compound & symmetry & case & method & result \\
\hline
trigonal YSrTlCl$_{6}$ & P$\bar{3}$1c & - & r2SCAN+rVV10 & energy above the convex hull 61 meV per atom; energy of cohesion 4.25 eV atom⁻¹; density ρ 3.38 g/cm³; formation enthalpy with spin-orbit coupling -2.393 eV atom⁻¹ \\
SnPbHf2O6 & R3m & - & revTPSS & directionally averaged hole effective mass (harmonic mean) 1.005 mₑ \\
trigonal Y$_{3}$AsS$_{2}$ & P$\bar{3}$m1 & (10$\bar{1}$0) face, 6.8 Å thick film & r2SCAN+rVV10 & density of states N(E) averaged over approximately E$_{F}$ ± 0.2 eV 0.377 states/eV per atom \\
tetragonal Au$_{2}$RhZr & I$\bar{4}$m2 & - & DFT (r2SCAN) & hyperbolic spectral bandwidth Δ(ħω) 0.04 eV; mean imaginary part of the interband dielectric function from 800 to 2500 nm 9.8 \\
rhombohedral ZnCuPd$_{2}$Sc$_{4}$ & R$\bar{3}$m & - & DFT (r2SCAN) & Zn 3d electron count per atom (filled states) 9.9; normalized first moment of the occupied Zn 3d projected density of states about E$_{F}$ -7.32 eV \\
Na$_{2}$ScSbS$_{4}$ & Imma, orthorhombic & - & DFT (r2SCAN) & energy above the convex hull 38 meV per atom; energy of cohesion 3.94 eV atom⁻¹; density ρ 3.32 g/cm³; formation enthalpy with spin-orbit coupling -1.371 eV atom⁻¹ \\
Pb4VSb3O13 & Cm & - & r2SCAN+U & mean Pb Bader volume 21.1 Å3; mean V Bader volume 8.2 Å3; mean Sb Bader volume 9.0 Å3; mean O Bader volume 13.1 Å3 \\
rhombohedral SnPb$_{3}$S$_{4}$ & R$\bar{3}$m & 6 GPa & DFT-PBEsol & wavenumber of the lowest-lying optical phonon at the Brillouin zone centre (negative if imaginary) 49.47 cm⁻¹ \\
monoclinic VScLa$_{2}$O$_{6}$ & P2$_{1}$/c & - & r2SCAN+U & elastic constant C$_{11}$ 297 GPa; elastic constant C$_{12}$ 126 GPa; elastic constant C$_{13}$ 125 GPa; elastic constant C$_{22}$ 252 GPa; elastic constant C$_{23}$ 117 GPa; elastic constant C$_{33}$ 258 GPa \\
HfS & I41md & - & DFT (r2SCAN) & band gap pressure coefficient -7.1 meV/GPa; calculated derivative of the band gap with respect to ln V 1.14 eV; calculated direct-gap volume deformation potential a$_{V}$ 1.09 eV; bulk modulus B 161 GPa \\
trigonal In$_{2}$AuPt & P$\bar{3}$m1 & - & DFT (r2SCAN) & interband imaginary permittivity ε″ at 3 eV 10; interband imaginary permittivity ε″ at 5 eV 5.4 \\
cubic YH$_{2}$(110) on cubic SrTiO$_{3}$(100) & - & - & r2SCAN+rVV10 & shortest film–substrate distance 2.08 angstrom; interface dipole -2.25 eV \\